- monoclinic MoRh₁₆Pt₇ in Cm: r²SCAN theoretical density 15.12 g/cm³, E_hull (compound itself excluded from the hull) 19 meV atom⁻¹, E_coh 5.59 eV/atom, DOS at the Fermi level 1.39 per eV per atom
- hexagonal Sr₆CoRuSi in P6₃/mmc: r²SCAN theoretical density 3.26 g/cm³, E_coh 3.04 eV/atom, DOS at the Fermi level 0.51 per eV per atom
- hexagonal CsNb₁₄P₇S₁₄ in P-6: r²SCAN+rVV10 theoretical density 4.24 g/cm³, E_hull (compound itself excluded from the hull) 56 meV atom⁻¹, E_coh 5.72 eV/atom, DOS at the Fermi level 0.51 per eV per atom
- Sr2CaMnO6 in Pm: r²SCAN+U theoretical density 4.54 g/cm³